Within r2SCAN, CuSrGe<sub>3</sub> (I4mm) is found to have a modulus of rigidity (G) of 36.0 GPa, a Young's modulus of elasticity of 92.6 GPa, a Poisson's ratio ν of 0.28, a theoretical density of 6.15 g/cm³, a bulk modulus of elasticity of 71.8 GPa and a universal elastic anisotropy index of 0.60.
ZnTiN<sub>2</sub> (zinc titanium nitride) (Pna2<sub>1</sub>) was studied in r2SCAN, where its modulus of rigidity (G) equals 61 GPa and its Young's modulus of elasticity equals 163 GPa.
Zr<sub>2</sub>GeN (P6<sub>3</sub>/mmc) was studied in r2SCAN, where its modulus of rigidity (G) equals 80.9 GPa, its Young's modulus of elasticity equals 209 GPa, its Poisson's ratio ν equals 0.29, its theoretical density equals 7.04 g/cm³, its bulk modulus of elasticity equals 166 GPa and its universal elastic anisotropy index equals 0.53.
IrAlScO<sub>6</sub> (P-31c) was studied in r2SCAN, where its modulus of rigidity (G) equals 94.1 GPa, its Young's modulus of elasticity equals 242 GPa, its Poisson's ratio ν equals 0.28, its theoretical density equals 6.22 g/cm³, its bulk modulus of elasticity equals 181 GPa and its universal elastic anisotropy index equals 0.27.
Ga<sub>9</sub>Pd<sub>2</sub>Dy<sub>3</sub> (Immm) was studied in r2SCAN, where its modulus of rigidity (G) equals 50.5 GPa, its Young's modulus of elasticity equals 129 GPa, its Poisson's ratio ν equals 0.28, its theoretical density equals 8.83 g/cm³ and its bulk modulus of elasticity equals 97.0 GPa.
Al<sub>2</sub>CoFe (I4/mmm) was studied in r2SCAN, where its modulus of rigidity (G) equals 111 GPa, its Young's modulus of elasticity equals 269 GPa, its Poisson's ratio ν equals 0.22, its theoretical density equals 5.88 g/cm³, its bulk modulus of elasticity equals 156 GPa and its universal elastic anisotropy index equals 0.38.
rock salt hafnium carbide was studied in r2SCAN+rVV10, where its modulus of rigidity (G) equals 198 GPa and its Young's modulus of elasticity equals 470 GPa. Experiment gives HfC (Fm-3m) a shear modulus of 179 GPa (ceramic, 298 K, self-bonded sintered compact) and a Young's modulus of 410 GPa (ceramic).
SnY<sub>4</sub>N<sub>3</sub> (P6<sub>3</sub>/mmc) was studied in r2SCAN+rVV10, where its modulus of rigidity (G) equals 88 GPa and its Young's modulus of elasticity equals 214 GPa.
C<sub>20</sub>H<sub>14</sub>N<sub>2</sub> (P-1) was studied in r2SCAN+rVV10, where its modulus of rigidity (G) equals 5.7 GPa, its Young's modulus of elasticity equals 15.0 GPa, its Poisson's ratio ν equals 0.31, its theoretical density equals 1.33 g/cm³, its bulk modulus of elasticity equals 10.9 GPa and its universal elastic anisotropy index equals 12.
IrRhSe<sub>3</sub> (Pca2<sub>1</sub>) was studied in r2SCAN+rVV10, where its modulus of rigidity (G) equals 77 GPa and its Young's modulus of elasticity equals 198 GPa.
K<sub>2</sub>C<sub>2</sub>O<sub>4</sub>·H<sub>2</sub>O (C2/c) was studied in r2SCAN, where its modulus of rigidity (G) equals 11.4 GPa, its Young's modulus of elasticity equals 29.9 GPa, its Poisson's ratio ν equals 0.31, its theoretical density equals 2.20 g/cm³, its bulk modulus of elasticity equals 25.4 GPa and its universal elastic anisotropy index equals 1.4.
GaCuZr (P6<sub>3</sub>/mmc) was studied in r2SCAN, where its modulus of rigidity (G) equals 73.4 GPa, its Young's modulus of elasticity equals 186 GPa, its Poisson's ratio ν equals 0.26, its theoretical density equals 7.55 g/cm³, its bulk modulus of elasticity equals 130 GPa and its universal elastic anisotropy index equals 0.36.
Cu<sub>2</sub>NiSc (I4/mmm) was studied in r2SCAN, where its modulus of rigidity (G) equals 35.2 GPa, its Young's modulus of elasticity equals 97.1 GPa, its Poisson's ratio ν equals 0.38, its theoretical density equals 7.25 g/cm³, its bulk modulus of elasticity equals 134 GPa and its universal elastic anisotropy index equals 3.4.
V<sub>3</sub>Rh<sub>2</sub>GaO<sub>12</sub> (P-1) was studied in r2SCAN+U, where its modulus of rigidity (G) equals 44 GPa and its Young's modulus of elasticity equals 116 GPa.
Within r2SCAN, Al<sub>2</sub>CuTi<sub>3</sub>N (Fd-3m) is found to have a modulus of rigidity (G) of 126 GPa, a Young's modulus of elasticity of 300 GPa, a Poisson's ratio ν of 0.19, a theoretical density of 4.92 g/cm³, a bulk modulus of elasticity of 163 GPa and a universal elastic anisotropy index of 0.00.
Cu<sub>5</sub>Pd (C2/m) was studied in r2SCAN, where its modulus of rigidity (G) equals 53.6 GPa, its Young's modulus of elasticity equals 145 GPa, its Poisson's ratio ν equals 0.36, its theoretical density equals 9.72 g/cm³, its bulk modulus of elasticity equals 167 GPa and its universal elastic anisotropy index equals 1.7.